[DFT-r2SCAN] Fe₂NbZr (Fm-3m, No. 225): zirconium 4d occupation number per atom = 3.2, barycentre of the filled part of the Zr 4d band referenced to the Fermi energy = -2.48 eV, niobium 4d occupation number per atom = 4.4, barycentre of the filled part of the Nb 4d band referenced to the Fermi energy = -2.40 eV, iron 3d occupation number per atom = 6.9, barycentre of the filled part of the Fe 3d band referenced to the Fermi energy = -2.01 eV